{"compound": "Pd-Cu-Sn compound Pd9CuSn2", "space_group": "P4/mmm, #123", "method": "DFT (PBEsol)", "conventional cell volume (12 atoms) [Å³]": 181.1}